First-principles data

SrPdP (space group No. 194) was studied in PBEsol with the coupling to phonons, where its γ equals 5.75 mJ/(mol K²).